First-principles data

| Compound | Functional | Calculated energy gap, corrected for any spin-orbit coupling, minus the depth of the self-trapped electron state below the CBM [eV] |
|---|---|---|
| double perovskite Sr₂AlTaO₆ | derived from HSE06, and from the study of self-trapping (r2SCAN, with the carrier's self-interaction removed), with any spin-orbit correction | 3.81 |